{"compound": "Cs2KSbBr6", "space_group": "#225", "method": "the Bethe-Salpeter equation (on r2SCAN's bands)", "BSE-calculated electron–hole binding energy of the lowest-lying spin-singlet exciton [eV]": 0.741, "first bright exciton energy above S_1 [meV]": 0.000, "total oscillator strength density of the lowest-lying bright exciton [per nm³]": 2.08, "oscillator strength of the first bright exciton along its strongest polarization direction [per nm³]": 2.1, "E(S_1) − E(T_1) [meV]": 920.3}
{"compound": "Cu2ZrCl6", "space_group": "P-3", "method": "the Bethe-Salpeter equation (on r2SCAN's bands)", "BSE-calculated electron–hole binding energy of the lowest-lying spin-singlet exciton [eV]": 0.842, "first bright exciton energy above S_1 [meV]": 0.000, "total oscillator strength density of the lowest-lying bright exciton [per nm³]": 0.89, "E(S_1) − E(T_1) [meV]": 39.9}
{"compound": "rhombohedral sodium niobium oxide", "space_group": "#161", "method": "the Bethe-Salpeter equation (on r2SCAN's bands)", "BSE-calculated electron–hole binding energy of the lowest-lying spin-singlet exciton [eV]": 0.661, "E(S_1) − E(T_1) [meV]": 154.8}
{"compound": "MgS2O7 (magnesium pyrosulfate)", "space_group": "#5", "method": "the Bethe-Salpeter equation (on r2SCAN's bands)", "BSE-calculated electron–hole binding energy of the lowest-lying spin-singlet exciton [eV]": 2.010, "first bright exciton energy above S_1 [meV]": 879, "offset above S_1 of the lowest singlet exciton that is not optically dark [meV]": 424, "total oscillator strength density of the lowest-lying bright exciton [per nm³]": 0.18, "oscillator strength of the first bright exciton along its strongest polarization direction [per nm³]": 0.6, "E(S_1) − E(T_1) [meV]": 370.4}